{"compound": "L12 ScIr3", "space_group": "Pm-3m", "method": "PBEsol + spin-orbit coupling", "superconducting energy gap [meV]": 0.73, "relative variation of the superconducting energy gap Δ [%]": 33, "λL [nm]": 45, "superconducting coherence length [nm]": 66, "electronic specific heat coefficient γ including electron-phonon enhancement [mJ/(K² mol of formula units)]": 19, "spin-summed density of states at the Fermi energy [per eV per atom]": 1.19}
{"compound": "Ti7SiN8", "space_group": "Fm-3m", "method": "r²SCAN", "superconducting energy gap [meV]": 2.0, "relative variation of the superconducting energy gap Δ [%]": 45, "λL [nm]": 49, "superconducting coherence length [nm]": 27, "electronic specific heat coefficient γ including electron-phonon enhancement [mJ/(K² mol of formula units)]": 32, "spin-summed density of states at the Fermi energy [per eV per atom]": 0.48}
{"compound": "NiPtSi2", "space_group": "P21/m", "method": "r²SCAN", "superconducting energy gap [meV]": 0.082, "λL [nm]": 50, "superconducting coherence length [nm]": 970, "electronic specific heat coefficient γ including electron-phonon enhancement [mJ/(K² mol of formula units)]": 5.4, "spin-summed density of states at the Fermi energy [per eV per atom]": 0.40, "Drude plasma energy [eV]": 4.7}
{"compound": "Ti3CSe", "space_group": "Cmcm", "method": "r²SCAN", "superconducting energy gap [meV]": 0.027, "λL [nm]": 93, "superconducting coherence length [nm]": 1600, "electronic specific heat coefficient γ including electron-phonon enhancement [mJ/(K² mol of formula units)]": 6.4, "spin-summed density of states at the Fermi energy [per eV per atom]": 0.40, "Drude plasma energy [eV]": 2.5}
{"compound": "Ta3W", "space_group": "P4/mmm", "method": "PBEsol + spin-orbit coupling", "superconducting energy gap [meV]": 0.46, "relative variation of the superconducting energy gap Δ [%]": 35, "λL [nm]": 31, "superconducting coherence length [nm]": 170, "electronic specific heat coefficient γ including electron-phonon enhancement [mJ/(K² mol of formula units)]": 17, "spin-summed density of states at the Fermi energy [per eV per atom]": 1.07}
{"compound": "Y3Zn11", "space_group": "Immm", "method": "r²SCAN", "superconducting energy gap [meV]": 0.075, "λL [nm]": 56, "superconducting coherence length [nm]": 1000, "electronic specific heat coefficient γ including electron-phonon enhancement [mJ/(K² mol of formula units)]": 20, "spin-summed density of states at the Fermi energy [per eV per atom]": 0.41, "Drude plasma energy [eV]": 4.2}
{"compound": "BaBi3", "space_group": "Pm-3m", "method": "PBEsol + spin-orbit coupling", "superconducting energy gap [meV]": 0.87, "relative variation of the superconducting energy gap Δ [%]": 19, "λL [nm]": 66, "superconducting coherence length [nm]": 69, "electronic specific heat coefficient γ including electron-phonon enhancement [mJ/(K² mol of formula units)]": 13, "spin-summed density of states at the Fermi energy [per eV per atom]": 0.58}
{"compound": "Nb4CoSi", "space_group": "P4/mcc", "method": "r²SCAN", "superconducting energy gap [meV]": 0.97, "relative variation of the superconducting energy gap Δ [%]": 33, "λL [nm]": 95, "superconducting coherence length [nm]": 27, "electronic specific heat coefficient γ including electron-phonon enhancement [mJ/(K² mol of formula units)]": 23, "spin-summed density of states at the Fermi energy [per eV per atom]": 0.94}
{"compound": "ScTe2", "space_group": "Immm", "method": "r²SCAN", "superconducting energy gap [meV]": 0.069, "λL [nm]": 60, "superconducting coherence length [nm]": 1600, "electronic specific heat coefficient γ including electron-phonon enhancement [mJ/(K² mol of formula units)]": 2.9, "spin-summed density of states at the Fermi energy [per eV per atom]": 0.28, "Drude plasma energy [eV]": 4.0}
{"compound": "EuGe2-type barium silicide", "method": "r²SCAN", "superconducting energy gap [meV]": 0.018, "λL [nm]": 66, "superconducting coherence length [nm]": 5700, "electronic specific heat coefficient γ including electron-phonon enhancement [mJ/(K² mol of formula units)]": 2.7, "spin-summed density of states at the Fermi energy [per eV per atom]": 0.28, "Drude plasma energy [eV]": 3.5}